DFT results

Formula  Symmetry  Theory  Result
LiCuIBr  R3m  PBE  unit cell volume (hexagonal axes) 327.6 Å³; number of formula units Z 3
Zn2Fe(CN)6  P-31m  r2SCAN+rVV10  volume of the conventional unit cell 188.1 Å³; number of atoms in the cell 15; volume per atom 12.54 Å³
TiTaNbC3  P4mm  PET-OMat-S (machine-learned potential)  unit cell volume 131.9 Å³; number of atoms in the cell 12
ScYO3  R-3  r²SCAN  volume of the unit cell (hexagonal axes, 30 atoms) 391.2 Å³; volume per atom 13.04 Å³
NaLaS2  Cmmm  HSE06  unit cell volume 606.5 Å³; number of formula units Z 6
Hf2Tl3BBi2  P-3m1  r2SCAN+rVV10  volume of the unit cell 204.2 Å³; number of formula units Z 1
scheelite-type CaMoO4  I4_1/a  r2SCAN+rVV10  conventional cell volume 305.8 Å³; number of atoms in the cell 24; volume per atom 12.74 Å³
Zr4ZnGa10Al  P4mm  PBEsol  unit cell volume 266.7 Å³; number of atoms in the cell 16; volume per atom 16.67 Å³
Na3NdBi  P4/nmm  r²SCAN  volume of the unit cell (10 atoms) 393.5 Å³
Ni5FeO6  C2/m  r2SCAN+U  volume of the unit cell (Z = 2) 223.7 Å³
ZrO2  C2/m  vdW-DF-cx  cell volume V 266.4 Å³; number of atoms in the cell 18
V2CSn MAX phase  -  PBEsol  cell volume 105.0 Å³; number of atoms in the cell 8